| Formula | Symmetry | Functional | Result |
|---|---|---|---|
| monoclinic Ga2Te2IBr | Cm, No. 8 | r²SCAN+rVV10 | electric field gradient V_zz at I 65.4 ×10²¹ V/m²; asymmetry parameter of the electric field gradient at I 0.12; absolute value of eQV_zz/h at the iodine nucleus 1088 MHz; highest-frequency I NQR line 325 MHz; electric field gradient V_zz at Br 42.0 ×10²¹ V/m²; asymmetry parameter of the electric field gradient at Br 0.05 |
| monoclinic SnCdCa2Br8 | P2/m, No. 10 | r²SCAN+rVV10 | electric field gradient V_zz at Sn -2.20 ×10²¹ V/m²; asymmetry parameter of the electric field gradient at Sn 0.47 |
| cubic Bi4Cu3La3 | I-43d, No. 220 | r²SCAN+rVV10 | electric field gradient V_zz at La 4.32 ×10²¹ V/m²; asymmetry parameter of the electric field gradient at La 0.00; absolute value of eQV_zz/h at the lanthanum nucleus 21.5 MHz; highest-frequency La NQR line 4.62 MHz; electric field gradient V_zz at Cu -0.71 ×10²¹ V/m²; asymmetry parameter of the electric field gradient at Cu 0.00 |
| rhombohedral ScLiCs2Cl6 | R-3m, No. 166 | r²SCAN+rVV10 | electric field gradient V_zz at Li 0.019 ×10²¹ V/m²; asymmetry parameter of the electric field gradient at Li 0.00; absolute value of eQV_zz/h at the lithium nucleus 0.019 MHz; highest-frequency Li NQR line 0.009 MHz |
| monoclinic NpTl2O2F4 | C2/m, No. 12 | r²SCAN+U | electric field gradient V_zz at Tl -4.06 ×10²¹ V/m²; asymmetry parameter of the electric field gradient at Tl 0.44; electric field gradient V_zz at O 3.34 ×10²¹ V/m²; asymmetry parameter of the electric field gradient at O 0.13; absolute value of eQV_zz/h at the oxygen nucleus 2.07 MHz; highest-frequency O NQR line 0.618 MHz |
| trigonal Au2CaSrGe2 | P-3m1, No. 164 | DFT (r2SCAN) | electric field gradient V_zz at Sr -1.51 ×10²¹ V/m²; asymmetry parameter of the electric field gradient at Sr 0.00; absolute value of eQV_zz/h at the strontium nucleus 11.1 MHz; highest-frequency Sr NQR line 1.86 MHz; electric field gradient V_zz at Ca 0.00 ×10²¹ V/m² |
| tetragonal SnZnRb2Se4 | I-42m, No. 121 | r²SCAN+rVV10 | electric field gradient V_zz at Rb 5.82 ×10²¹ V/m²; asymmetry parameter of the electric field gradient at Rb 0.10; absolute value of eQV_zz/h at the rubidium nucleus 18.8 MHz; highest-frequency Rb NQR line 9.41 MHz; electric field gradient V_zz at Zn -1.69 ×10²¹ V/m²; asymmetry parameter of the electric field gradient at Zn 0.00 |
| tetragonal V2YGdO8 | I-4m2, No. 119 | DFT (r2SCAN) | electric field gradient V_zz at Gd 7.63 ×10²¹ V/m²; asymmetry parameter of the electric field gradient at Gd 0.00; absolute value of eQV_zz/h at the gadolinium nucleus 234 MHz; highest-frequency Gd NQR line 117 MHz; electric field gradient V_zz at Y 3.21 ×10²¹ V/m²; asymmetry parameter of the electric field gradient at Y 0.00 |